Calculated properties

Stillinger-Weber (force field) predicts that CdHg5S6 (No. 6) has a unit-cell volume of 301.0 Å³ and a number of formula units Z of 1.

DFT-PBE gives GeIr2LuSi (No. 129) a unit-cell volume (Z = 2) of 172.0 Å³.

PET-OMAD-S (machine-learned potential) gives Ga2N6Sc3Y (No. 25) a unit-cell volume (Z = 1) of 134.4 Å³.

PET-OMat-S (machine-learned potential) gives GeTi7 (No. 200) a unit-cell volume of 134.6 Å³ and a number of formula units Z of 1.

DFT-r2SCAN predicts that MgNScY2 (No. 123) has a unit-cell volume (5 atoms) of 107.9 Å³.

DFT-r2SCAN gives Gd2CuP2 (P63/mmc) a unit-cell volume of 199.7 Å³ and a number of atoms in the cell of 10.

DFT (LDA) gives AgCu2Sc4Zn (No. 166) a unit-cell volume (hexagonal axes) of 402.5 Å³, a number of atoms in the cell of 24 and a volume per atom of 16.77 Å³.

r2SCAN+rVV10 predicts that Al2AsS3Sc2 (No. 44) has a unit-cell volume of 289.3 Å³ and a number of formula units Z of 2.

DFT-r2SCAN predicts that Cr4GaV (No. 12) has a unit-cell volume (12 atoms) of 160.7 Å³ and a volume per atom of 13.39 Å³.

DFT-PBE predicts that Al3GaN4 (No. 6) has a unit-cell volume of 87.30 Å³ and a number of formula units Z of 1.

optB88-vdW predicts that PbPtSeTe (No. 31) has a unit-cell volume (Z = 2) of 219.4 Å³.

DFT-r2SCAN predicts that Ag3GaPt3 (No. 187) has a unit-cell volume of 236.6 Å³, a number of atoms in the cell of 14 and a volume per atom of 16.90 Å³.

DFT-r2SCAN predicts that AlB2-type chromium diboride (remark: doubtful) has a unit-cell volume of 23.61 Å³ and a number of atoms in the cell of 3.

PET-OMat-S (machine-learned potential) gives magnesium sulfate (MgSO4) (No. 82) a unit-cell volume of 214.1 Å³ and a number of atoms in the cell of 12.

r2SCAN+D3(BJ)-ATM predicts that hexagonal close-packed titanium has a unit-cell volume of 34.12 Å³ and a number of atoms in the cell of 2.

DFT-HSE06 predicts that GaIn7O12 (No. 15) has a unit-cell volume of 1010 Å³ and a number of formula units Z of 4.

LAK predicts that C3N3Nb2Ti4 (No. 6) has a unit-cell volume (12 atoms) of 127.2 Å³.

DFT-PBEsol predicts that Hf4CN3 (Cmmm) has a unit-cell volume of 186.0 Å³ and a number of formula units Z of 2.

rigid-ion Morse (force field) gives anatase-type tin dioxide a unit-cell volume of 158.7 Å³, a number of atoms in the cell of 12 and a volume per atom of 13.23 Å³.

DFT-r2SCAN predicts that Mn3P4 (No. 12) has a unit-cell volume (Z = 2) of 190.5 Å³.

DFT-r2SCAN predicts that Be2S3Zn (No. 43) has a unit-cell volume of 1536 Å³ and a number of formula units Z of 16.

PBE+SOC predicts that B1 rubidium bromide has a unit-cell volume of 345.1 Å³ and a number of formula units Z of 4.

r2SCAN+rVV10 gives potassium pentafluoroantimonate(III) (K2SbF5) (No. 63) a unit-cell volume (32 atoms) of 519.4 Å³ and a volume per atom of 16.23 Å³.

DFT-r2SCAN predicts that B2CaRh3 (No. 191) has a unit-cell volume (Z = 1) of 78.06 Å³.

r2SCAN+D4 gives Li (Fm-3m) a unit-cell volume of 80.31 Å³ and a number of atoms in the cell of 4.

DFT-r2SCAN predicts that AlGaTe3 (No. 9) has a unit-cell volume of 646.0 Å³, a number of atoms in the cell of 20 and a volume per atom of 32.30 Å³.

DFT-r2SCAN predicts that Ge3Y5 (No. 193) has a unit-cell volume of 402.9 Å³, a number of atoms in the cell of 16 and a volume per atom of 25.18 Å³.

DFT-r2SCAN predicts that BaMg4SiP2 (P4/mmm) has a unit-cell volume (Z = 1) of 184.6 Å³.

DFT-PBE gives AlSc3 (No. 221) a unit-cell volume (Z = 1) of 86.84 Å³.

DFT-r2SCAN predicts that Al4Fe4Si4Y (No. 139) has a unit-cell volume (Z = 2) of 349.2 Å³ and a volume per atom of 13.43 Å³.

DFT-r2SCAN gives La4SSe5 (No. 2) a unit-cell volume of 340.9 Å³, a number of formula units Z of 1 and a volume per atom of 34.09 Å³.

GAM gives Cu2CdIn2Se5 (Cm) a unit-cell volume (20 atoms) of 561.0 Å³.